First-principles data

Crystal	Space group	Case	Method	Sommerfeld constant [mJ/(mol K²)]	experiment
Ni<sub>2</sub>Co	No. 12	-	PBEsol+DMFT	62.28	-
CoB	No. 187	lattice parameters set to RuB values	PBEsol+DMFT	5.976	unstrained CoB (Pnma): Sommerfeld coefficient 0.66 mJ/(mol K²)
IrMoNb<sub>2</sub>	No. 225	-	PBEsol+DMFT	8.788	-
Rh<sub>6</sub>Sc<sub>2</sub>B	No. 225	-	PBEsol+DMFT	15.579	-
NiTaB	No. 63	at 8 GPa	PBEsol+DMFT	2.913	-
W5TiN6	P3m1	-	PBEsol+DMFT	12.36	-
Al4Co4Ni4Cu3Ag	Immm	-	PBEsol+DMFT	71.01	-
δ′-Ti<sub>2</sub>N	No. 141	-	PBEsol+DMFT	3.915	-
Bi<sub>3</sub>Ni<sub>2</sub>In<sub>4</sub>Ag<sub>2</sub>Sb	No. 5	-	PBEsol+DMFT	14.17	-
Ta2NbGa2	P4/mbm	-	PBEsol+DMFT	4.360	-
Cu2C3S3	P-1	-	PBEsol+DMFT	4.704	-
Sc3FeC4	Immm	(010) surface, 6.5 Å film	PBEsol+DMFT	26.944	-